Simulation summary

barium palladium scandium selenide (BaPdScSe3) [P21/m] | r2SCAN+rVV10 | Se 4p-band center vs. E_F (occupied states) -2.81 eV
Ir2ZnGe [Fm-3m] | DFT-PBEsol | softest optical mode frequency at q = 0 (negative if unstable) 140.6 cm-1 | 300 K electron mean free path 15.79 nm
Sr3PSb [Pmmn] | hybrid DFT (HSE06) | lattice parameter along the a axis 4.727 Å | length of lattice vector b 7.545 Å | unit-cell edge length c 9.644 Å | density 4.013 g cm⁻³ | mean nearest-neighbour distance 3.126 Å
orthorhombic ZrPbO3 | DFT (r2SCAN) | F_vib including zero-point energy at 50 K 50 meV/atom | F_vib including zero-point energy at 100 K 47 meV/atom | F_vib including zero-point energy at 200 K 32 meV/atom | F_vib including zero-point energy at 298 K 8 meV/atom | F_vib including zero-point energy at 600 K -105 meV/atom | F_vib including zero-point energy at 1000 K -311 meV/atom
CaO3 [Aea2] | DFT (r2SCAN) | bulk modulus B_0 81 GPa
Hf2Pd9Pt [P4/mmm] | DFT (r2SCAN) | unscreened Drude plasma frequency ħω_p 3.56 eV | smallest eigenvalue of the unscreened plasma frequency tensor 2.15 eV | lowest plasmon energy ħω_pl 9.27 eV | solar energy absorption of an opaque layer 42 % | visible light transmission (VLT) through a 10 nm film 15 % | hyperbolic bandwidth 0.00 eV
C18H30CdN4O6S2(110) [P-1], outermost layer H (out of C3H), subsurface H, H (out of CNH), C (out of CH), H, half a layer of H, H (out of CH), CN (out of CNH), CH, 2 H, OH3, 3 C (out of C3H) and C | r2SCAN+rVV10 | average surface stress (f_xx + f_yy)/2 (positive in tension) 0.2 N/m
SrIr2As2 [I4/mmm] | DFT (r2SCAN) | second-order elastic constant C11 206 GPa | second-order elastic constant C12 93.7 GPa | second-order elastic constant C13 60.5 GPa | second-order elastic constant C33 108 GPa | second-order elastic constant C44 8.5 GPa | second-order elastic constant C66 95.0 GPa
Nb2Au intermetallic [I4/mmm] | DFT (r2SCAN) | calculated band gap 0.00 eV
InLuZn [P-62m] | hybrid DFT (HSE06) (remark: doubtful) | density of states within about 0.2 eV of the Fermi energy 0.238 states/eV per atom
Sc2Ga2Al3 intermetallic [C2/m] | DFT (r2SCAN) | 3p orbital population per Al atom (occupied states) 2.2 | Al 3p-band center vs. E_F (occupied states) -3.51 eV
GeO [Pca21], Li_i center, in the growth that favours it most | r2SCAN+rVV10 with HSE06 band edges (remark: further charges may be stable) | defect formation enthalpy with the Fermi energy at midgap 2.12 eV